With r2SCAN, we obtain for cubic double perovskite WCdSr2O6 (Fm-3m) a unit cell volume of 556.8 Å³ and a number of formula units Z of 4. With r2SCAN, we obtain for orthorhombic MgGeP2 (magnesium germanium diphosphide) (Fdd2) a unit cell volume (32 atoms) of 703.6 Å³. Calculations on Heusler InZrNi2 (Fm-3m) with r2SCAN yield a unit cell volume (Z = 4) of 246.4 Å³. Calculations on hexagonal diamond elemental silicon with PBE yield a unit cell volume (4 atoms) of 81.71 Å³. With PBEsol, we obtain for orthorhombic TiZnCu2S2Se2 (Aem2) a unit cell volume of 637.0 Å³ and a number of atoms in the cell of 32. Calculations on LuSc5SiSe3S2 (Cm) with r2SCAN yield a unit cell volume (Z = 2) of 480.1 Å³ and a volume per atom of 20.00 Å³. Calculations on monoclinic Na2HfO3 (sodium hafnate) (C2/m) with r2SCAN+rVV10 yield a unit cell volume (Z = 4) of 289.7 Å³ and a volume per atom of 12.07 Å³. Calculations on orthorhombic Ti-Cu-Pt-Al compound TiCuPt3Al (Amm2) with MACE-MPA-0 (machine-learned potential) yield a unit cell volume (Z = 2) of 178.4 Å³. With r2SCAN+D3(BJ), we obtain for orthorhombic indium gallium selenide (InGaSe2) (Pmm2) a unit cell volume (16 atoms) of 435.2 Å³ and a volume per atom of 27.20 Å³. With r2SCAN+D3(BJ), we obtain for monoclinic Sb2Ga2STe5 (Cm) a unit cell volume of 578.7 Å³, a number of formula units Z of 2 and a volume per atom of 28.93 Å³. Calculations on Ba2CdF6 (P-3m1) with r2SCAN+D4 yield a unit cell volume of 141.8 Å³ and a number of atoms in the cell of 9. Calculations on AuBe5-type Ni5Zr with revPBE+D3 yield a unit cell volume (24 atoms) of 287.8 Å³. With LDA, we obtain for tetragonal zirconium molybdenum nitride (ZrMoN2) (P4/mmm) a unit cell volume of 42.47 Å³ and a number of formula units Z of 1. With PET-OMat-S (machine-learned potential), we obtain for monoclinic Ni4HCl (P2/m) a unit cell volume (6 atoms) of 72.67 Å³. Calculations on Zr4ZnC2 (Cmcm) with r2SCAN yield a unit cell volume of 460.3 Å³, a number of atoms in the cell of 28 and a volume per atom of 16.44 Å³. Calculations on BaAs2InS4 (I222) with PET-OMat-S (machine-learned potential) yield a unit cell volume of 406.7 Å³, a number of formula units Z of 2 and a volume per atom of 25.42 Å³.